Q: What does DFT (r2SCAN) give for KHSe (R3m)?
A: The lowest ω$_{opt}$(Γ) (< 0 if imaginary) is 93.33 cm^-1.

Q: What does PET-OMat-S (machine-learned potential) give for Cu$_2$Pt$_3$ (R$\bar{3}$m) (at 16 GPa)?
A: The lowest ω$_{opt}$(Γ) (< 0 if imaginary) is 50.78 cm^-1.

Task: estimate the DFT (r2SCAN) result for ordered Na$_{0.5}$Li$_{1.5}$SrS$_2$ (Cm) (at the lattice parameters of NaLi$_3$Sr$_2$Se$_4$).
Answer: lowest ω$_{opt}$(Γ) (< 0 if imaginary) 66.10 cm^-1, average ε$_∞$ 3.750 and isotropically averaged refractive index n(λ → ∞) 1.937

Q: What does DFT (r2SCAN) give for Al$_2$Cu$_3$Ni (Cmmm)?
A: The lowest ω$_{opt}$(Γ) (< 0 if imaginary) is 142.6 cm^-1.

Task: estimate the DFT (PBEsol) result for InPO$_2$S$_2$ (P1).
Answer: lowest ω$_{opt}$(Γ) (< 0 if imaginary) 84.73 cm^-1

Task: estimate the DFT (PBEsol) result for CuPdTiY (F$\bar{4}$3m).
Answer: lowest ω$_{opt}$(Γ) (< 0 if imaginary) 65.44 cm^-1

Q: What does DFT-LDA give for Al4NP2As (P-4m2)?
A: The lowest ω$_{opt}$(Γ) (< 0 if imaginary) is 86.50 cm^-1.

Q: What does DFT (r2SCAN) give for tetragonal barium dioxide (-4.5% (110) biaxial strain)?
A: The lowest ω$_{opt}$(Γ) (< 0 if imaginary) is 111.4 cm^-1.